DFT results

compound; space group; case; theory; remark; result; lab value
R-3m NaInS2(10-14) on C2/c CaGa4O7(110); -; -; r²SCAN+rVV10 with HSE06 band edges; -; "hole barrier from NaInS2 into CaGa4O7 1.38 eV; electron barrier from CaGa4O7 into NaInS2 -0.30 eV"; -
RuPt; Pmma, #51; -; PBEsol+DMFT; -; "maximum PM-phase persistent d-shell moment 0.302 μB; highest instantaneous on-site magnetic moment of the d electrons 1.631 μB; quasi-particle mass in units of the bare band mass 1.213"; -
RhPd2Pt3; P4/mmm, #123; -; DFT (r2SCAN); metallic, and in good metals electrons carry most of the heat; "ratio of bulk modulus to shear modulus 2.92; longitudinal wave velocity 4.45 km s⁻¹; shear sound velocity 2.15 km s⁻¹; average acoustic velocity 2.42 km s⁻¹; Debye temp. 293 K; theoretical minimum κ_L 0.80 W/(m·K)"; -
AlGeO3; P-31m, #162; sulfur atom occupying an oxygen lattice site, Δμ at the growth limit of lowest defect ΔH_f; r²SCAN with HSE06 band edges; further charges may be stable; E_f(q = 0, E_F = E_VBM) 1.85 eV; -
CaMnO3(001) on cubic HfO2(110), fit 2; -; -; r²SCAN+rVV10; -; "work of separation (WoS) 1.84 J/m2; minimum distance across the interface d_min 2.14 Å; interfacial dipole shift -0.496 eV"; -
LaScS2; R-3m, #166; -; DFT (r2SCAN); -; "EFG V_zz (La) -6.22 ×10²¹ V/m²; asymmetry parameter of the electric field gradient at La 0.00; absolute value of eQV_zz/h at the lanthanum nucleus 31.0 MHz; highest La NQR frequency 6.63 MHz; EFG V_zz (Sc) 0.00 ×10²¹ V/m²; EFG V_zz (S) -0.25 ×10²¹ V/m²"; -
ScZr14Ti; Amm2, #38; -; DFT (r2SCAN); -; "average Bader volume per Sc atom 13.5 Å³; average Bader volume per Zr atom 23.8 Å³; average Bader volume per Ti atom 22.5 Å³"; -
LuPtIn; P-62m, #189; -; DFT (r2SCAN); -; "average Bader volume per Lu atom 14.8 Å³; average Bader volume per Pt atom 27.0 Å³; average Bader volume per In atom 20.5 Å³"; -
body-centered cubic W(110) on MgO(100), fit 2; -; -; r²SCAN+rVV10; this method failed a lab check: work of separation; work of separation (WoS) 0.868 J/m2; -
Sc6Ru4FeCo; P4/mmm, #123; -; optB88-vdW; -; net magnetic moment μ 0.1 Bohr magnetons per atom; -
Mo on CdS(000-1); -; -; r²SCAN with HSE06 band edges; "this method failed a lab check: a barrier's change between two contacts on one III–V crystal; this method failed a lab check: a barrier's change between two nitrides or other such compounds on Si or Ge"; "n-SBH 0.621 eV; p-SBH 1.54 eV"; -
tetradymite-type Bi2Te2Se; R-3m; -; r²SCAN with spin–orbit coupling; The undoped crystal's own electrons and holes change the coefficient by 10 μV/K or more up to 10¹⁸ per cm³ at 300 K, up to 10¹⁹ at 600 K and up to 10²⁰ at 900 K, and the second set's often at heavier doping and lower temperature too. Those values, of which some even have their sign reversed, hang on the gap, and on giving electrons and holes the same relaxation time. r2SCAN usually makes a gap too narrow. HSE06 gives these bands a gap of 0.27 eV; "ratio of electrical conductivity to relaxation time at 300 K without doping 0.051 ×10¹⁸ per Ω m s; ratio of electrical conductivity to relaxation time at 600 K without doping 1.0 ×10¹⁸ per Ω m s; ratio of electrical conductivity to relaxation time at 900 K without doping 3.4 ×10¹⁸ per Ω m s"; -
Hf2ZrPt4Sb4; I-42m, #121; zirconium vacancy; r²SCAN with HSE06 band edges; further charges may be stable; "transition level (-3/-4) above E_v 0.77 eV; transition level (-3/-4) below E_c 0.69 eV"; -
MgCd(NO2)4·2H2O; C2/c; -; DFT (r2SCAN); -; "number of 4d electrons per cadmium atom in filled states 10; band center ε_4d − E_VBM of occupied Cd states -6.58 eV; number of 2p electrons per nitrogen atom in filled states 2.5; band center ε_2p − E_VBM of occupied N states -5.76 eV; number of 1s electrons per hydrogen atom in filled states 0.4; band center ε_1s − E_VBM of occupied H states -7.46 eV"; -
PrB6(111) on AlPO4(0001); -; -; r²SCAN+rVV10; this method failed a lab check: work of separation; work of separation (WoS) 0.962 J/m2; -
Sr4MnTiO8; Cmmm, #65; at 600 kelvin; r²SCAN+U; -; "median MFP of heat-carrying phonons 18 nm; median v_g (heat carriers) 3.7 km s⁻¹; κ-weighted median phonon relaxation time 5.0 ps"; -
La3PtIn3Ge2; P-62m, #189; -; DFT (r2SCAN); -; bulk modulus B 73 GPa; -
NaPb2OsO6; P2_1/c, #14; -; DFT (r2SCAN); -; average volume per atom 14 Å³ per atom; -
(401) V2W5 surface; C2/m, #12; V2W5 termination above V2W5; DFT (r2SCAN); -; "vertical relaxation of surface tungsten (negative towards the centre of the slab) -0.05 Å; vertical relaxation of surface vanadium (negative towards the centre of the slab) -0.08 Å"; -
Zr3WN6; Ia-3; -; r²SCANh; -; E_form -1.4 eV atom⁻¹; -
GaAlO3; R3c, #161; -; DFT (r2SCAN); -; bulk modulus B 244 GPa; -
YTiB4; P6/mmm, #191; -; DFT (r2SCAN); -; "unscreened Drude plasma frequency ħω_p 5.37 eV; smallest eigenvalue of the unscreened plasma frequency tensor 4.71 eV; lowest volume plasmon energy E_p 19.78 eV; solar absorptance of an opaque sample 50 %; visible light transmittance of a 10 nm film 28 %; bandwidth of hyperbolic dispersion 0.00 eV"; -
Cu5FeS4; Pm; -; hybrid DFT (HSE06); -; calculated E_g 0.7 eV; Cu5FeS4 (Pbca): band gap 1.0 eV
AlS; Pnnm, #58; -; r²SCAN0; -; calculated E_g 3.4 eV; -
Ba3Ta2S8; P2/m, #10; -; r²SCAN and r²SCAN+rVV10; has imaginary modes; "electronic dielectric constant 7.02; refractive index 2.65; linear birefringence 0.092; R (below E_g) 0.204; optical polarizability 52.0 Å³ per formula unit; highest longitudinal-optic (LO) polar mode frequency 439 cm^-1"; -
LiSi2N3; Cmc2_1, #36; nitrogen vacancy, Wyck. 4a, frac. coords. 0 0.23 0.57; r²SCAN with HSE06 band edges; further charges may be stable; emission linewidth at 300 K for hole capture by the 0 charge state 0.69 eV; -
Cu2HfTe2Se; C2/m; at 600 K; DFT (r2SCAN); -; "lattice contribution to the thermal conductivity along a within one grain of size 100 nm 0.73 W/(m·K); κ_L along b in a single 100 nm grain 1.3 W/(m·K); grain-interior phonon thermal conductivity parallel to c at 100 nm grain size 0.56 W/(m·K)"; -
Sr2CoRhO6; C2/m; -; r²SCAN+U; -; "one-dimensional r.m.s. amplitude of vibration of strontium atoms at 0 K 0.041 Å; one-dimensional r.m.s. amplitude of vibration of cobalt atoms at 0 K 0.039 Å; one-dimensional r.m.s. amplitude of vibration of rhodium atoms at 0 K 0.029 Å; one-dimensional r.m.s. amplitude of vibration of oxygen atoms at 0 K 0.060 Å"; -
MgSbF5; P4/n, #85; -; DFT (r2SCAN); -; net magnetic moment μ 0.0 Bohr magnetons per atom; -
V5Mn2Zn3; P6/mmm, #191; -; DFT (r2SCAN); -; "largest atomic magnetic moment 3.26 μB; magnetization 0.00 T; absolute value of the spin polarization at E_F 0.00 %"; -
CsGdMnTe3; Cmcm, #63; -; hybrid DFT (HSE06); -; "calculated E_g^dir 2.30 eV; calculated band gap including spin-orbit coupling 2.04 eV"; -
Sr2YNbO6; Fm-3m; -; DD-r²SCANH with spin-orbit coupling; -; excess of the smallest direct bandgap over the fundamental bandgap at the DD-r2SCANH level 0.00 eV; -